compound  symmetry  theory  volume of the unit cell (hexagonal axes, 21 atoms) [Å³]
InScZnO₄  R3m  SevenNet-0 (machine-learned potential)  274.4